DFT results

iron oxybromide (space group Pmmn) was studied in r2SCAN+U+rVV10, where its net magnetic moment μ equals 0.00 μ_B/atom. ZrPSe (space group Immm) was studied in HSE06, where its average DOS within approximately ±0.2 eV of the Fermi level equals 0.132 states/eV per atom. The (110) surface of RuNi4Al5 (space group P4/mmm) (4.1 Å thick) was studied in HSE06, where its average DOS within approximately ±0.2 eV of the Fermi level equals 0.410 states/eV per atom. Within r2SCAN+rVV10, BaTiO3(11-20) (R3m) with a SiO2(100) (P41212) overlayer, lattice match 2 is found to have a minimum interfacial distance of 1.60 Å.